Computed values

According to r2SCAN, Rb4NaCu3F12 (space group I4/mmm, tetragonal) has a mn* parallel to the (001) plane of 0.54 mₑ.
At the r2SCAN+U+rVV10 level, Tl2VBr4Cl2 (space group C2/m, monoclinic) shows an electron effective mass along a direction 10° from [100] of 4.0 mₑ, an effective mass of electrons at an angle of 10° to the normal of the ab plane of 7.7 mₑ and an electron mass parallel to the b-axis of 10 mₑ.
According to r2SCAN+U+rVV10, TiBr2Cl (space group Amm2, orthorhombic) has an a-axis electron effective mass of 4.0 mₑ, an electron mass parallel to the b-axis of 16 mₑ and a me*[001] of 28 mₑ.
At the r2SCAN+U level, Sr2YMoO6 (space group C2/m, monoclinic) shows an electron effective mass m* along a direction tilted 5° from the reciprocal axis a* of 0.77 mₑ, an electron mass 5° off the c-axis of 1.5 mₑ and an electron mass parallel to the b-axis of 1.5 mₑ.
At the r2SCAN+rVV10 level, Ba(O2)5 (space group P4/mmm, tetragonal) shows a mn* parallel to the (001) plane of 4.1 mₑ.
According to r2SCAN+rVV10, NaSn2SbCl8 (space group P2/m, monoclinic) has an electron effective mass at 2° from [101] of 0.28 mₑ, an electron effective mass at 5° from [10−1] of 3.0 mₑ and an electron mass parallel to the b-axis of 5.7 mₑ.
At the r2SCAN+rVV10 level, MgCdZn2Te4 (space group I-42m) shows a mn* parallel to the (001) plane of 0.14 mₑ and a me*[001] of 0.15 mₑ.
At the r2SCAN+rVV10 level, SnP2O6 (space group Pbca, orthorhombic) shows an electron mass parallel to the b-axis of 0.75 mₑ, a me*[001] of 0.88 mₑ and an a-axis electron effective mass of 1.0 mₑ.
At the r2SCAN+rVV10 level, CdZn2Cl6 (space group C2/c, monoclinic) shows an electron effective mass along a direction 9° from [100] of 0.42 mₑ, an effective mass of electrons at an angle of 9° to the normal of the ab plane of 0.50 mₑ and an electron mass parallel to the b-axis of 0.57 mₑ.
According to r2SCAN+U, W4O4(PO4)5 (space group Cc, monoclinic) has an electron mass 11° off the c-axis of 20 mₑ and an electron mass parallel to the b-axis of 32 mₑ.
According to r2SCAN, Ba2Tb2Cu2Ti2O11 (space group P4/mmm, tetragonal) has a mn* parallel to the (001) plane of 0.70 mₑ and a me*[001] of 46 mₑ.
At the r2SCAN+U+rVV10 level, FeNpI6 (space group P-31m, trigonal) shows a mn* parallel to the (001) plane of 10 mₑ and a me*[001] of 6.7 mₑ.
At the r2SCAN+U level, FeAl2TeO8 (space group Cmmm, orthorhombic) shows a me*[001] of 2.8 mₑ, an electron mass parallel to the b-axis of 4.3 mₑ and an a-axis electron effective mass of 9.3 mₑ.
According to r2SCAN+rVV10, PaBr4 (space group I4_1/amd, tetragonal) has a mn* parallel to the (001) plane of 11 mₑ and a me*[001] of 35 mₑ.
At the r2SCAN+rVV10 level, GaSiTe3 (space group P-31m, trigonal) shows a mn* parallel to the (001) plane of 0.33 mₑ and a me*[001] of 0.36 mₑ.
At the r2SCAN+rVV10 level, Rb3PuSb2Te6 (space group C2/m) shows an electron mass parallel to the b-axis of 8.1 mₑ and an a-axis electron effective mass of 25 mₑ.